Simulation summary

Rb2CuCl3F in Amm2 by HSE06 -> sizes of the largest moments within atomic spheres (Cu) 0.67 μB